DFT results

According to r2SCAN+rVV10, Ca₂SnBi₅ (space group Cmmm, No. 65) has an interband ε2 (0.5 eV) of 106, an interband ε2 (0.75 eV) of 73, an interband ε2 (1 eV) of 56, an interband ε2 (1.25 eV) of 35, an interband ε2 (1.5 eV) of 30 and an interband ε2 (2 eV) of 14.

At the r²SCAN level, Mg₄IrPtSn₂ (space group P6̄m2, No. 187) shows an interband ε2 (0.5 eV) of 29, an interband ε2 (0.75 eV) of 21, an interband ε2 (1 eV) of 18, an interband ε2 (1.25 eV) of 12, an interband ε2 (1.5 eV) of 13 and an interband ε2 (2 eV) of 17.